Simulation summary

rev-vdW-DF2 run on Zr3TiP2Se4 [No. 6] finished: cell volume V = 215.6 Å³, number of formula units Z = 1, volume per atom = 21.56 Å³